Q: What does r²SCAN+rVV10 give for lead hexafluorosilicate (PbSiF6) (R-3m, no. 166)?
A: The total spin moment is 0.00 μB/formula unit.

Q: What does r²SCAN give for intermetallic ScNi3Zn9 (C2/m, no. 12)?
A: The total magnetic moment is 0.00 μB/formula unit.

Task: estimate the r²SCAN+U result for spinel zinc cobaltite.
Answer: total magnetic moment per formula unit 0.00 μB

Q: What does r²SCAN+rVV10 give for calcium telluride (CaTe) (P63/mmc, no. 194)?
A: The magnetic moment is 0.00 μB/formula unit.

Q: What does r²SCAN give for LiCu2Ge (Fm-3m)?
A: The total spin moment is 0.00 μB/formula unit.

Task: estimate the r²SCAN result for intermetallic Ti4CoAg (P4/mmm, no. 123).
Answer: M_tot 0.52 μB per formula unit

Task: estimate the r²SCAN result for Ta3W (Immm).
Answer: magnetic moment 0.00 μB/formula unit

Task: estimate the r²SCAN result for zinc titanium nitride (ZnTiN2) (Pna21, no. 33).
Answer: magnetic moment 0.00 μB per formula unit

Task: estimate the LDA result for Sc3MgC (scandium magnesium carbide) (Pm-3m, no. 221) (remark: the magnetic order is undecided).
Answer: total magnetization per formula unit 0.64 μB

Q: What does r²SCAN give for intermetallic TaCo3 (Pmmn, no. 59) (remark: another spin order may be lower)?
A: The total spin moment is 3.34 μB per formula unit.

Task: estimate the PBEsol result for layered perovskite rubidium tetrafluoromanganate(II).
Answer: net moment 0.00 μB/formula unit

Task: estimate the r²SCAN result for KLaAu2Sb2 (potassium lanthanum gold antimonide) (P-3m1, no. 164).
Answer: net magnetic moment 0.00 μB per formula unit

Task: estimate the PBE+U result for Na2CdFeF7 (sodium cadmium iron fluoride) (Imma, no. 74).
Answer: magnetic moment 0.00 μB/formula unit

Task: estimate the r²SCAN+U result for GaMoO3 (C2/m).
Answer: magnetic moment 0.00 μB per formula unit

Q: What does r²SCAN+rVV10 give for iron(II) sulfide (FeS) (Imm2, no. 44)?
A: The total magnetic moment is 0.00 μB per formula unit.

Task: estimate the PBEsol result for Al3V3P8 (aluminum vanadium phosphide) (R3, no. 146) (remark: another spin order may be lower).
Answer: M_tot 8.00 μB per formula unit

Q: What does r²SCAN give for TaSiAs (P4/nmm, no. 129)?
A: The total spin moment is 0.00 μB/formula unit.

Q: What does r²SCAN give for Ba13Nb14O42 (barium niobium oxide) (P-1, no. 2)?
A: The M_tot is 0.00 μB per formula unit.

Q: What does PBE+U give for LiLaCrO4 (lithium lanthanum chromium oxide) (P4/nmm, no. 129)?
A: The M_tot is 0.00 μB per formula unit.

Q: What does r²SCAN give for WMn8Ni9Al18 (C2/m)?
A: The magnetic moment per formula unit is 23.61 μB.

Q: What does r²SCAN+rVV10 give for MgSiB3 (P-3m1)?
A: The total magnetization per formula unit is 0.00 μB.

Task: estimate the PBEsol result for Li2ZnAl2O5 (lithium zinc aluminum oxide) (Cc, no. 9).
Answer: magnetic moment per formula unit 0.00 μB

Q: What does r²SCAN+rVV10 give for Cu2SnTaTe5 (copper tin tantalum telluride) (C2/c, no. 15)?
A: The total spin moment per formula unit is 0.00 μB.

Task: estimate the PBE result for CrFeB2 (chromium iron boride) (Pmc21, no. 26).
Answer: magnetic moment 2.18 μB/formula unit

Task: estimate the r²SCAN result for LiSc2O3 (lithium scandium oxide) (Immm, no. 71).
Answer: magnetic moment 0.00 μB/formula unit

Q: What does r²SCAN give for LiInSiO4 olivine?
A: The total magnetization per formula unit is 0.00 μB.

Q: What does r²SCAN give for ScCrO3 (Pnma)?
A: The M_tot is 0.00 μB per formula unit.

Task: estimate the r²SCAN+rVV10 result for HgMnGa4Se8 (mercury manganese gallium selenide) (C2, no. 5).
Answer: total magnetic moment 0.00 μB/formula unit

Task: estimate the r²SCAN result for NaNd(SO4)2 (P-1) (remark: 4f moments left out).
Answer: magnetic moment 0.00 μB per formula unit

Task: estimate the r²SCAN result for Ni11Sb (nickel antimonide) (P4/nmm, no. 129) (remark: the magnetic order is undecided).
Answer: net moment per formula unit 7.36 μB

Q: What does BEEF-vdW give for Sr2CaC3S (P21)?
A: The M_tot is 0.00 μB per formula unit.

Task: estimate the HSEsol result for La4CuNiO8 (lanthanum copper nickel oxide) (Cmmm, no. 65) (remark: another spin order may be lower).
Answer: total magnetization per formula unit 1.00 μB